Calculated properties

Na [P63/mmc]
functional: PET-OMAD-S (machine-learned potential)
unit-cell volume (2 atoms): 72.84 Å³
volume per atom: 36.42 Å³

MgCd<sub>2</sub>Se<sub>3</sub> (magnesium cadmium selenide) [P3m1, trigonal]
functional: LDA
unit cell volume: 316.5 Å³
number of atoms in the cell: 12

cotunnite-type tin(II) chloride [Pnma, orthorhombic]
functional: PET-MAD (a learned potential that was trained on r²SCAN), at its own relaxed structure and not DFT's
unit-cell volume (12 atoms): 332.9 Å³

Ca-Y-Rh compound CaYRh<sub>2</sub> [P4/mmm, tetragonal]
functional: r²SCAN
cell volume V (Z = 1): 79.39 Å³

SrMgFeH<sub>6</sub> (strontium magnesium iron hydride) [F-43m, cubic]
functional: MACE-MPA-0+D3(BJ) (machine-learned potential)
volume of the unit cell (Z = 4): 320.9 Å³

Ba2SrAu3In9 [Fmm2]
functional: PET-MAD-S 1.6 (machine-learned potential)
conventional cell volume (Z = 4): 1643 Å³

Ba<sub>2</sub>NiF<sub>6</sub> (barium nickel fluoride) [I4/mmm, tetragonal]
functional: MACE-MPA-0 (machine-learned potential)
volume of the unit cell: 285.8 Å³
number of formula units Z: 2

Ba<sub>3</sub>ZrSn<sub>2</sub>O<sub>9</sub> (barium zirconium tin oxide) [P4/mmm, tetragonal]
functional: r²SCAN
unit cell volume: 215.5 Å³
number of formula units Z: 1

AgCuF5 [P-1]
functional: r²SCAN
conventional cell volume: 92.40 Å³
number of formula units Z: 1

WNi4 [I4/m]
functional: HSE06
unit cell volume (Z = 2): 113.0 Å³

Hf-Ru-Zn compound Hf<sub>3</sub>RuZn<sub>2</sub> [P4/mmm, tetragonal]
functional: r²SCAN
conventional cell volume (Z = 1): 104.3 Å³

ZrSi [Cmmm]
functional: PBEsol
unit-cell volume (4 atoms): 70.07 Å³

In [P4132]
functional: r²SCAN+rVV10
conventional cell volume: 527.3 Å³
number of atoms in the cell: 20
volume per atom: 26.36 Å³

B2 SrCd
functional: LDA
volume of the conventional unit cell (2 atoms): 58.41 Å³

CaLi<sub>4</sub>As<sub>2</sub> (calcium lithium arsenide) [C2/m, monoclinic]
functional: PBEsol
unit-cell volume: 248.8 Å³
number of atoms in the cell: 14

MgPd<sub>5</sub>P (magnesium palladium phosphide) [P4/mmm, tetragonal]
functional: r²SCAN
cell volume V: 105.5 Å³
number of formula units Z: 1

CuTi<sub>2</sub>Sb<sub>3</sub> (copper titanium antimonide) [P-4m2, tetragonal]
functional: PET-OMAD-S (machine-learned potential)
unit cell volume: 114.9 Å³
number of atoms in the cell: 6

V8Cr [I4/mmm]
functional: PET-OMat-S (machine-learned potential)
volume of the unit cell: 237.7 Å³
number of formula units Z: 2
volume per atom: 13.21 Å³

silver aluminium sulfide (AgAlS<sub>2</sub>) [Amm2, orthorhombic]
functional: PBEsol
unit cell volume (Z = 8): 667.9 Å³

KBa2BiO5 [Immm]
functional: r²SCAN+rVV10
unit cell volume (18 atoms): 334.0 Å³

In<sub>4</sub>SbAs<sub>3</sub> [P-43m, cubic]
functional: PBEsol
unit cell volume: 236.6 Å³
number of formula units Z: 1
volume per atom: 29.57 Å³

Mg-Rh compound Mg<sub>2</sub>Rh [P-62m, hexagonal]
functional: PET-OMat-S (machine-learned potential)
unit cell volume (Z = 3): 154.8 Å³
volume per atom: 17.20 Å³

Al<sub>2</sub>In<sub>2</sub>Sb<sub>3</sub>As [Cmm2, orthorhombic]
functional: PBE
unit cell volume: 505.9 Å³
number of formula units Z: 2

Lu<sub>2</sub>MnCrO<sub>7</sub> (lutetium manganese chromium oxide) [C2, monoclinic]
functional: r²SCAN+U
volume of the conventional unit cell: 481.8 Å³
number of formula units Z: 4
volume per atom: 10.95 Å³

Rh<sub>2</sub>Sb (rhodium antimonide) [Fm-3m, cubic]
functional: HSE06
unit-cell volume (12 atoms): 211.2 Å³

Lu-Cu-In compound Lu<sub>2</sub>Cu<sub>2</sub>In [P4/mbm, tetragonal]
functional: r²SCAN
volume of the unit cell (Z = 2): 196.8 Å³

Ta-Co-Al compound TaCo<sub>2</sub>Al [P4/mmm, tetragonal]
functional: AM05
unit cell volume (4 atoms): 49.72 Å³

AlSiGe2C3N [Pm]
functional: HISS+SOC
unit cell volume: 87.90 Å³
number of formula units Z: 1
volume per atom: 10.99 Å³

Cs<sub>2</sub>PtC<sub>2</sub> (cesium platinum carbide) [P-3m1, trigonal]
functional: HSE06
conventional cell volume (Z = 1): 147.8 Å³

LiMgAg2 [Fm-3m]
functional: r²SCAN
unit cell volume: 270.7 Å³
number of formula units Z: 4

ZnCd3Hg2Se4Te2 [Cm]
functional: MACE-MPA-0 (machine-learned potential)
conventional cell volume: 752.1 Å³
number of formula units Z: 2

CdHgZn<sub>2</sub>TeSe<sub>3</sub> [Pm, monoclinic]
functional: PBEsol
cell volume (8 atoms): 214.1 Å³
volume per atom: 26.76 Å³